First-principles data

[r2SCAN meta-GGA] Ca2ZnAsP (Cmc21): ε_inf = 8.80, ε_0 − ε_∞ = 7.75, real part of the refractive index = 2.97, birefringence magnitude = 0.060, electronic zero-frequency reflectivity R(0) = 0.246, electronic polarizability = 19.6 Å³ per formula unit